{"formula": "Pb3Mg3(TeO6)(PO4)2", "sg": "P321", "xc": "r2SCAN+rVV10", "cell volume V [Å³]": 316.0, "number of atoms in the cell": 23}
{"formula": "TaSbS5", "sg": "I4mm", "xc": "SevenNet-l3i5 (machine-learned potential)", "cell volume V (14 atoms) [Å³]": 528.4}
{"formula": "ZrTa2Pd3Zn6", "sg": "Imm2", "xc": "HISS", "cell volume (Z = 2) [Å³]": 369.5, "volume per atom [Å³]": 15.39}
{"formula": "CrCu2Pd", "sg": "P4/mmm", "xc": "hybrid DFT (HSE06)", "cell volume [Å³]": 55.13, "number of formula units Z": 1}
{"formula": "SiO2", "sg": "I-42d", "xc": "r2SCAN+rVV10", "unit cell volume [Å³]": 171.7, "number of formula units Z": 4}
{"formula": "Y2GaAl3N6", "sg": "Cm", "xc": "DFT-PBEsol", "cell volume V [Å³]": 304.8, "number of atoms in the cell": 24}
{"formula": "GeOS", "sg": "P4/nmm", "xc": "r2SCAN+rVV10", "volume of the unit cell (6 atoms) [Å³]": 83.01}
{"formula": "Ho2O2S", "sg": "P-3m1", "xc": "DFT (r2SCAN)", "cell volume V (5 atoms) [Å³]": 80.20}
{"formula": "VSi2", "sg": "Ccce", "xc": "DFT (r2SCAN)", "conventional cell volume (Z = 12) [Å³]": 449.6}
{"formula": "CsRbPdH4", "sg": "Pmmm", "xc": "SevenNet-l3i5 (machine-learned potential)", "unit cell volume [Å³]": 168.3, "number of formula units Z": 1}
{"formula": "Sr2Al2O5", "sg": "P4/mmm", "xc": "rigid-ion Morse (force field)", "cell volume (Z = 1) [Å³]": 108.8, "volume per atom [Å³]": 12.09}
{"formula": "Rb2KRhCl6", "sg": "P-3m1", "xc": "hybrid DFT (HSE06)", "unit cell volume [Å³]": 342.0, "number of formula units Z": 1}
{"formula": "Co3PdSi4", "sg": "R3", "xc": "DFT-PBE", "conventional cell volume (hexagonal axes, 24 atoms) [Å³]": 281.3}
{"formula": "Tl4PbPu3O12", "sg": "Im-3m", "xc": "r2SCAN+U", "cell volume V (Z = 2) [Å³]": 661.6}
{"formula": "PtNiGe2", "sg": "P2_1/m", "xc": "DFT-PBEsol", "unit cell volume (8 atoms) [Å³]": 117.5}
{"formula": "AuAgIn", "sg": "R3m", "xc": "DFT (LDA)", "unit-cell volume (hexagonal axes) [Å³]": 163.3, "number of atoms in the cell": 9}
{"formula": "TaNbGe2As6", "sg": "C2/m", "xc": "r2SCAN+rVV10", "volume of the unit cell [Å³]": 3219, "number of formula units Z": 16}
{"formula": "Ti2Ni2AlP", "sg": "R3m", "xc": "PET-OMat-S+D3(BJ) (machine-learned potential)", "cell volume (hexagonal axes, Z = 3) [Å³]": 254.3}
{"formula": "stannite-type CuZn2InS4", "xc": "DFT-PBEsol", "volume of the conventional unit cell [Å³]": 320.0, "number of atoms in the cell": 16}
{"formula": "NbFeSi2", "sg": "Pbam", "xc": "DFT (r2SCAN)", "unit cell volume (48 atoms) [Å³]": 629.8, "volume per atom [Å³]": 13.12}
{"formula": "YScIr2", "sg": "Fm-3m", "xc": "DFT (r2SCAN)", "conventional cell volume [Å³]": 292.5, "number of formula units Z": 4}
{"formula": "NbAsI", "sg": "P3m1", "xc": "DFT (LDA)", "volume of the unit cell [Å³]": 68.88, "number of formula units Z": 1, "volume per atom [Å³]": 22.96}
{"formula": "Na3Sm2(BO3)3", "sg": "Ima2", "xc": "DFT-PBEsol", "volume of the conventional unit cell (68 atoms) [Å³]": 782.0, "volume per atom [Å³]": 11.50}
{"formula": "ZnInGaAsPS", "sg": "Cm", "xc": "DFT (r2SCAN)", "unit cell volume (Z = 2) [Å³]": 271.9}
{"formula": "TiTeS", "sg": "Cm", "xc": "r2SCAN+D3(BJ)", "volume of the conventional unit cell (18 atoms) [Å³]": 429.1, "volume per atom [Å³]": 23.84}
{"formula": "ilmenite-type ZnGeO3", "xc": "DFT (r2SCAN)", "volume of the unit cell (hexagonal axes, 30 atoms) [Å³]": 297.3, "volume per atom [Å³]": 9.911}
{"formula": "Pb3Ge2Sn", "sg": "P3m1", "xc": "DFT (LDA)", "remark": "doubtful: it relaxed to a cell whose proportions differ from the given one's by over 8%", "volume of the conventional unit cell (Z = 2) [Å³]": 394.8}
{"formula": "SrMo2O6", "sg": "Pnma", "xc": "DFT (r2SCAN)", "unit cell volume (Z = 4) [Å³]": 465.5}
{"formula": "TaAg", "sg": "P4/mmm", "xc": "SevenNet-l3i5 (machine-learned potential)", "cell volume V [Å³]": 35.24, "number of formula units Z": 1}
{"formula": "SrZn5", "sg": "Pnma", "xc": "DFT (r2SCAN)", "volume of the conventional unit cell [Å³]": 449.3, "number of atoms in the cell": 24}
{"formula": "V2S", "sg": "P4/nmm", "xc": "DFT (LDA)", "conventional cell volume (Z = 2) [Å³]": 79.02, "volume per atom [Å³]": 13.17}
{"formula": "HfZr3W4Ag4", "sg": "I4mm", "xc": "PET-OMat-S (machine-learned potential)", "unit cell volume [Å³]": 441.7, "number of atoms in the cell": 24}